Computed values

Crystal	Space group	Method	Result
Ba2InO3F	P4/nmm	r2SCAN+rVV10	unit cell volume 239.7 Å³; number of atoms in the cell 14
InSc3N4	P4/mmm, no. 123	DFT (PBE)	unit cell volume 95.17 Å³; number of formula units Z 1
Ni3Cu4Zn	C2/m	r2SCAN+rVV10	unit cell volume (16 atoms) 176.5 Å³; volume per atom 11.03 Å³
GaCuS2	P4/mmm, no. 123	DFT (r2SCAN)	unit cell volume 62.67 Å³; number of formula units Z 1